With r2SCAN+rVV10 with HSE06 band edges, we obtain for Ca3WO6(10-1)/SrF2(110) a ΔE_v (Ca3WO6 relative to SrF2) of 2.37 eV and a ΔE_c (Ca3WO6 relative to SrF2) of -2.09 eV.
Calculations on BaF2(110)/AgGaS2(101) with r2SCAN+rVV10 with HSE06 band edges yield a ΔE_v (BaF2 relative to AgGaS2) of -3.83 eV and a ΔE_c (BaF2 relative to AgGaS2) of 2.73 eV.
With r2SCAN+rVV10 with HSE06 band edges, we obtain for R-3m Bi2Se3(0001) on I41/amd YVO4(100) a ΔE_v (Bi2Se3 relative to YVO4) of 2.70 eV.
Calculations on SrGa2Te4(010)/BaMg2P2(0001) with r2SCAN+rVV10 with HSE06 band edges yield a ΔE_v (SrGa2Te4 relative to BaMg2P2) of 0.16 eV and a ΔE_c (SrGa2Te4 relative to BaMg2P2) of -0.75 eV.
Calculations on BiOCl(001)/NdSF(001) with r2SCAN+rVV10 with HSE06 band edges (remark: 4f levels left out) yield a ΔE_v (BiOCl relative to NdSF) of -1.66 eV and a ΔE_c (BiOCl relative to NdSF) of -0.351 eV.
With r2SCAN+rVV10 with dielectric-dependent hybrid r2SCAN band edges, we obtain for AlSb(110)/AgAlTe2(110) (remark: not checked against measurements) a ΔE_v (AlSb relative to AgAlTe2) of 0.56 eV and a ΔE_c (AlSb relative to AgAlTe2) of -0.04 eV.
Calculations on BaSiO3(001)/hexagonal CdSe(10-10) with r2SCAN+rVV10 with HSE06 band edges yield a ΔE_v (BaSiO3 relative to CdSe) of -1.30 eV and a ΔE_c (BaSiO3 relative to CdSe) of 3.71 eV.
With r2SCAN+rVV10 with HSE06 band edges, we obtain for P63mc MgTe(11-20) on C2/c LiTa3O8(110) a ΔE_v (MgTe relative to LiTa3O8) of 3.01 eV and a ΔE_c (MgTe relative to LiTa3O8) of 1.22 eV.
Calculations on Tl2PtCl6(100)/BaNiO3(11-20) with r2SCAN+rVV10 with HSE06 band edges yield a ΔE_v (Tl2PtCl6 relative to BaNiO3) of 0.401 eV and a ΔE_c (Tl2PtCl6 relative to BaNiO3) of -0.235 eV.
With HSE06, we obtain for AlP(110)/CuAlSe2(110) a ΔE_v (AlP relative to CuAlSe2) of -0.38 eV.
Calculations on Pmc21 InGaN2(100) [wurtzite (11-20)] on I-42d ZnGeP2(101) with r2SCAN+rVV10 with HSE06 band edges yield a ΔE_v (InGaN2 relative to ZnGeP2) of -0.819 eV and a ΔE_c (InGaN2 relative to ZnGeP2) of -1.09 eV.
With r2SCAN+rVV10 with HSE06 band edges, we obtain for 4H SiC(10-10)/hexagonal GaN(10-10) a ΔE_v (SiC relative to GaN) of 0.473 eV and a ΔE_c (SiC relative to GaN) of 0.415 eV.
With r2SCAN+rVV10 with HSE06 band edges, we obtain for F-43m InP(110) on I4/mcm SrS2(001), fit 2 a ΔE_v (InP relative to SrS2) of -0.999 eV and a ΔE_c (InP relative to SrS2) of -1.99 eV.
With r2SCAN+rVV10 with HSE06 band edges, we obtain for K2Se(111)/In6WO12(0001) a ΔE_v (K2Se relative to In6WO12) of 1.93 eV and a ΔE_c (K2Se relative to In6WO12) of 1.17 eV.
With r2SCAN+rVV10 with HSE06 band edges, we obtain for Sr2NBr(10-14)/AgAlO2(10-10) a ΔE_v (Sr2NBr relative to AgAlO2) of 2.03 eV and a ΔE_c (Sr2NBr relative to AgAlO2) of 2.03 eV.
With r2SCAN+rVV10 with HSE06 band edges, we obtain for ScAlN2(110) [wurtzite (10-10)]/Sr3SiO(100) a ΔE_v (ScAlN2 relative to Sr3SiO) of -3.01 eV and a ΔE_c (ScAlN2 relative to Sr3SiO) of 0.52 eV.
Calculations on t-ZrO2(001)/K2PtS2(001) with r2SCAN+rVV10 with HSE06 band edges yield a ΔE_v (ZrO2 relative to K2PtS2) of -4.87 eV and a ΔE_c (ZrO2 relative to K2PtS2) of -1.58 eV.
With r2SCAN+rVV10 with dielectric-dependent hybrid r2SCAN band edges, we obtain for CuAlTe2(001)/InAs(100), lattice match 2 (remark: not checked against measurements) a ΔE_v (CuAlTe2 relative to InAs) of 0.31 eV and a ΔE_c (CuAlTe2 relative to InAs) of 2.25 eV.
Calculations on P63/mmc MoSe2(0001) on Pm-3m RbAu(110) with r2SCAN+rVV10 with HSE06 band edges yield a ΔE_v (MoSe2 relative to RbAu) of -1.58 eV and a ΔE_c (MoSe2 relative to RbAu) of -0.363 eV.
With HSE06, we obtain for Ga2AsP(100) [zincblende (110)]/ZnSnP2(110) (remark: not checked against measurements) a ΔE_v (Ga2AsP relative to ZnSnP2) of 0.14 eV and a ΔE_c (Ga2AsP relative to ZnSnP2) of 0.18 eV.
Calculations on R-3 ZnSnF6(01-12) on 4H SiC(11-20) with r2SCAN+rVV10 with HSE06 band edges yield a ΔE_v (ZnSnF6 relative to SiC) of -3.98 eV and a ΔE_c (ZnSnF6 relative to SiC) of -0.795 eV.
With r2SCAN+rVV10 with HSE06 band edges, we obtain for Y2Ti2O7(110)/GeS(001) a ΔE_v (Y2Ti2O7 relative to GeS) of -3.58 eV and a ΔE_c (Y2Ti2O7 relative to GeS) of -0.77 eV.
Calculations on CuAlTe2(103)/AgAlSe2(103), lattice match 3 with r2SCAN+rVV10 with HSE06 band edges (remark: not checked against measurements) yield a ΔE_v (CuAlTe2 relative to AgAlSe2) of 1.00 eV and a ΔE_c (CuAlTe2 relative to AgAlSe2) of 0.80 eV.
With r2SCAN+rVV10 with HSE06 band edges, we obtain for Pnma SrCaGe(100) on Ibam Ba2ZnAs2(010) a ΔE_v (SrCaGe relative to Ba2ZnAs2) of 0.51 eV and a ΔE_c (SrCaGe relative to Ba2ZnAs2) of 0.25 eV.